First-principles data

Calculations on V3PtN in Pm-3m with HSE yield a lowest optical phonon frequency at Γ (imaginary shown as negative) of 149.0 1/cm.
With HSE, we obtain for Y3As2 in R-3m a lowest optical phonon frequency at Γ (imaginary shown as negative) of 76.94 1/cm.
Calculations on γ-titanium monoaluminide in P4/mmm (ε_[001] = -2%, uniaxial) with BEEF-vdW yield a lowest optical phonon frequency at Γ (imaginary shown as negative) of 274.5 1/cm.
Calculations on MoNb4N5 in P-6m2 with HSE yield a lowest optical phonon frequency at Γ (imaginary shown as negative) of 115.5 1/cm.
With r²SCAN, we obtain for CdHg3SeTe3 in Amm2 a lowest optical phonon frequency at Γ (imaginary shown as negative) of 14.53 1/cm.
Calculations on Nb5Mo3 in P4/mmm with PET-OMat-S (machine-learned potential) yield a lowest optical phonon frequency at Γ (imaginary shown as negative) of 48.45 1/cm.
With HISS, we obtain for MgAuZn2Se4 in I-42m (+2.4% (001) biaxial strain) a lowest optical phonon frequency at Γ (imaginary shown as negative) of -46.56 1/cm.
Calculations on Sc6Al2CO in Fm-3m with HSE yield a lowest optical phonon frequency at Γ (imaginary shown as negative) of 117.6 1/cm.